When TlCdSbBr$_6$ [No. 149] is calculated with DFT-r2SCAN, the theoretical band gap is 2.80 eV.

When zinc titanium nitride [No. 122] is calculated with DFT-r2SCAN (remark: signs depend on the cell's orientation), the ions' part of the Pockels coefficient (r63) is -2.26 pm/V and the ions' part of the Pockels coefficient (r41) is -1.65 pm/V.

When BaPt2S3 [P41212] is calculated with r2SCAN shifted to the HSE06 gap, the refractive index at 589 nm (across c) is 3.21 and the refractive index at 589 nm (along c) is 3.14.

We ran DFT (LDA) on the (100) surface of KGeF3 [P21/m] (13.5 Å film) and found that its surface electron affinity is 1.75 eV.